Calculated properties

r²SCAN run on GdZrAu2Ga2 [P-6m2, no. 187] finished: resistivity times mean free path along worst axis = 23.0 ×10⁻¹⁶ Ω m², spin polarisation of current = 14 %
r²SCAN run on Ta2Nb4Si3C3 [C2/c, no. 15] finished: resistivity times mean free path along worst axis = 19.8 ×10⁻¹⁶ Ω m²
r²SCAN run on Ba2Zn3InGe4 [P-4m2, no. 115] finished: resistivity times mean free path along worst axis = 339 ×10⁻¹⁶ Ω m²
r²SCAN run on HfNbAl [Imma] finished: resistivity times mean free path along worst axis = 14.2 ×10⁻¹⁶ Ω m²
r²SCAN run on Sc5As2P2 [Cmce, no. 64] finished: resistivity times mean free path along worst axis = 32.0 ×10⁻¹⁶ Ω m², spin polarisation of current = 14 %
r²SCAN run on Ti2Ta2Co [I4/mmm, no. 139] finished: resistivity times mean free path along worst axis = 40.6 ×10⁻¹⁶ Ω m²
r²SCAN run on Pd6Ga2Al [P4_2/mnm, no. 136] finished: resistivity times mean free path along worst axis = 15.4 ×10⁻¹⁶ Ω m²
r²SCAN run on La4Pt2In5 [P2/m, no. 10] finished: resistivity times mean free path along worst axis = 28.8 ×10⁻¹⁶ Ω m²
r²SCAN run on Y4CTe [C2/c, no. 15] finished: resistivity times mean free path along worst axis = 65.2 ×10⁻¹⁶ Ω m², spin polarisation of current = 7 %
r²SCAN run on YPd7Zn5 [Imm2] finished: resistivity times mean free path along worst axis = 19.6 ×10⁻¹⁶ Ω m²
r²SCAN run on Pt2Te [C2/m] finished: resistivity times mean free path along worst axis = 15.7 ×10⁻¹⁶ Ω m²
r²SCAN run on La2ScAl2 [P4/mbm] finished: resistivity times mean free path along worst axis = 23.2 ×10⁻¹⁶ Ω m²
r²SCAN run on MnFe2 [Cmcm, no. 63] finished: resistivity times mean free path along worst axis = 13.1 ×10⁻¹⁶ Ω m², spin polarisation of current = 71 %
r²SCAN run on Y5CoZn4 [P4/mmm] finished: resistivity times mean free path along worst axis = 34.9 ×10⁻¹⁶ Ω m²
r²SCAN run on Zr2AlSi3 [Amm2, no. 38] finished: resistivity times mean free path along worst axis = 36.6 ×10⁻¹⁶ Ω m²
r2SCAN+rVV10 run on Sr2InBi4 [I4/mmm, no. 139] finished: resistivity times mean free path along worst axis = 55.9 ×10⁻¹⁶ Ω m²